La₄SSbTe₂ [P2/m, monoclinic] by r²SCAN+rVV10 → band centre from the Fermi level (filled shells, Sb 5p) -2.52 eV, electrons per atom (filled shells, Te 5s) 1.6, band centre from the Fermi level (filled shells, Te 5s) -11.99 eV, electrons per atom (filled shells, Te 5p) 4.4, band centre from the Fermi level (filled shells, Te 5p) -3.72 eV, electrons per atom (filled shells, S 3p) 4.5
strontium zinc sulfide Sr₂ZnS₃ [Pnma, orthorhombic] by PBEsol → formation energy -1.72 eV/atom